Calculated properties

| Formula | Symmetry | Method | Result |
|---|---|---|---|
| orthorhombic C14H16CuN6S2 | #36 | r²SCAN+rVV10 | elastic constant (C44) 6.5 GPa; elastic constant (C55) 5.4 GPa; elastic constant (C66) 0.3 GPa |
| MgTiNi2Sb2 | I-42d | r2SCAN | elastic constant (C11) 210 GPa; elastic constant (C12) 69.8 GPa; elastic constant (C13) 66.9 GPa; elastic constant (C33) 213 GPa; elastic constant (C44) 73.9 GPa; elastic constant (C66) 71.2 GPa |
| rhombohedral Nb3O24P6Y | #146 | r2SCAN | elastic constant (C15) 1.4 GPa |
| monoclinic Ta2Te3 (tantalum telluride) | #11 | r²SCAN+rVV10 | elastic constant (C46) -21.6 GPa |
| tetragonal BaAu2SnSi (barium gold tin silicide) | #129 | r2SCAN | elastic constant (C11) 110 GPa; elastic constant (C12) 49.7 GPa; elastic constant (C13) 63.4 GPa; elastic constant (C33) 110 GPa; elastic constant (C44) 37.6 GPa; elastic constant (C66) 32.7 GPa |
| Cu2(OH)3Cl | P21/m | r²SCAN+rVV10 | elastic constant (C46) 1.1 GPa |
| monoclinic C17H17NO | #4 | r²SCAN+rVV10 | elastic constant (C11) 17.5 GPa; elastic constant (C12) 8.9 GPa; elastic constant (C13) 9.9 GPa; elastic constant (C22) 21.2 GPa; elastic constant (C23) 9.5 GPa; elastic constant (C33) 16.8 GPa |
| monoclinic BF5Ni | #15 | r²SCAN+U | elastic constant (C11) 117 GPa; elastic constant (C12) 10.5 GPa; elastic constant (C13) 48.8 GPa; elastic constant (C22) 38.3 GPa; elastic constant (C23) 15.4 GPa; elastic constant (C33) 103 GPa |
| monoclinic intermetallic Ba2AgSn2 | #12 | r2SCAN | elastic constant (C44) 24.3 GPa; elastic constant (C55) 18.6 GPa; elastic constant (C66) 15.6 GPa; elastic constant (C15) -6.0 GPa; elastic constant (C25) 0.6 GPa; elastic constant (C35) -5.0 GPa |
| monoclinic B2CaO6Sr2 | #12 | r2SCAN | elastic constant (C11) 226 GPa; elastic constant (C12) 51.7 GPa; elastic constant (C13) 60.7 GPa; elastic constant (C22) 216 GPa; elastic constant (C23) 60.9 GPa; elastic constant (C33) 128 GPa |
| cubic holmium dodecaboride | #225 | r2SCAN | elastic constant (C11) 445 GPa; elastic constant (C12) 116 GPa; elastic constant (C44) 252 GPa |
| PtIrS4 | C2/m | r²SCAN+rVV10 | elastic constant (C46) -13.9 GPa |
| tetragonal Cr2CoB2 (chromium cobalt boride) | #127 | r2SCAN | elastic constant (C11) 444 GPa; elastic constant (C12) 99.5 GPa; elastic constant (C13) 197 GPa; elastic constant (C33) 426 GPa; elastic constant (C44) 229 GPa; elastic constant (C66) 210 GPa |
| triclinic C3H6LiO7P | #2 | r²SCAN+rVV10 | elastic constant (C24) -3.7 GPa; elastic constant (C25) -3.0 GPa; elastic constant (C26) -1.5 GPa; elastic constant (C34) -3.2 GPa; elastic constant (C35) 1.8 GPa; elastic constant (C36) -1.1 GPa |
| monoclinic intermetallic Ba2RhAu | #11 | r2SCAN | elastic constant (C44) 13.4 GPa; elastic constant (C55) 13.7 GPa; elastic constant (C66) 16.5 GPa; elastic constant (C15) 4.2 GPa; elastic constant (C25) -1.8 GPa; elastic constant (C35) 1.3 GPa |
| tetragonal intermetallic HfZrPd | #129 | r2SCAN | elastic constant (C11) 222 GPa; elastic constant (C12) 88.1 GPa; elastic constant (C13) 115 GPa; elastic constant (C33) 158 GPa; elastic constant (C44) 68.3 GPa; elastic constant (C66) 54.1 GPa |